rhombohedral Ge$_{2}$Si$_{3}$C$_{2}$ (R3m, no. 160), P = 4 GPa / HSE06 / V/N 14 Å3/atom
monoclinic Pt$_{2}$SnGe$_{2}$ (C2/m, no. 12) / r2SCAN / stiffness matrix element C$_{11}$ 209 GPa / stiffness matrix element C$_{12}$ 102 GPa / stiffness matrix element C$_{13}$ 82.3 GPa / stiffness matrix element C$_{22}$ 152 GPa / stiffness matrix element C$_{23}$ 106 GPa / stiffness matrix element C$_{33}$ 190 GPa
AlP3 (R-3m) / PBEsol / DOS within ~0.2 eV of E$_{F}$ 0.119 states/eV per atom / polycrystalline shear modulus in the Voigt-Reuss-Hill approximation 41.15 GPa / VRH Young's modulus 105.3 GPa / elastic constant C$_{11}$ 166.8 GPa / elastic constant C$_{12}$ 56.50 GPa / elastic constant C$_{13}$ 44.45 GPa
BaBiBS4 (C2/m), Sn on Bi's site / DD-RSH-CAM / (+/−) thermodynamic transition level above the valence band edge 1.56 eV / (+/−) thermodynamic transition level below the conduction band edge 1.70 eV
Cs2NaInCl4 (P2/m) / PBEsol / m$_{e}$* 0.64 m_e
Rb2MgNp2Se6 (C2/m) / r2SCAN+rVV10 / energy above the convex hull 18 meV atom⁻¹ / cohesive energy E$_{c}$ 4.26 eV atom⁻¹ / volumetric mass density 5.40 g/cm³ / spin-orbit-corrected formation energy per atom -1.571 eV atom⁻¹
orthorhombic copper silver sulfide (Pnma, no. 62), Mg-on-Cu substitution (Mg$_{\mathrm{Cu}}$), in the growth environment that most promotes this defect / r2SCAN with HSE06 band edges (remark: further charges may be stable) / defect formation energy ΔH$_{D}$,q (q = +1, E$_{F}$ = E$_{V}$) 0.94 eV / defect formation energy ΔH$_{D}$,q (q = -1, E$_{F}$ = E$_{V}$) 3.11 eV
orthorhombic BaVN$_{2}$ (Cmce, no. 64), at 600 kelvin / r2SCAN / phonon thermal conductivity in the a direction inside one 100 nm grain 2.1 W/mK / lattice thermal conductivity κ$_{L}$ of an individual 100 nm crystallite along the b axis 0.83 W/mK / single-grain lattice thermal conductivity κ$_{l}$ (c axis, 100 nm grain) 2.2 W/mK
CaF2 (Fm-3m), Na on Ca's site next to Y on Ca's site / HSE06 / binding energy (Fermi level at the host's own trapped hole's level, > 0 is attractive) -0.08 eV / binding energy (E$_{F}$ = E$_{v}$ + E$_{g}$/2, > 0 is attractive) 0.56 eV / binding energy (neutral pair from neutral constituents, > 0 is attractive) 8.24 eV
amorphous Si55Al27B11Ti7 oxide / r2SCAN+rVV10 (remark: a learned potential made the glass; the cells have voids; this method failed its lab check; its conductivities tend to be low) / κ$_{AF}$ at 100 K 0.436 W/mK / κ$_{AF}$ at 150 K 0.611 W/mK / κ$_{AF}$ at 200 K 0.735 W/mK / κ$_{AF}$ at 250 K 0.824 W/mK / κ$_{AF}$ at 400 K 0.982 W/mK / κ$_{AF}$ at 500 K 1.04 W/mK
orthorhombic BeZn$_{3}$S$_{2}$Se$_{2}$ (Cmm2, no. 35) / AM05 / hole effective mass m$_{h}$* harmonically averaged over directions 0.400 m_e
triclinic Mn$_{6}$Ti$_{5}$Ge$_{7}$O$_{30}$ (P-1, no. 2) / r2SCAN+U / lowest Γ-point optical vibrational wavenumber 44 cm^-1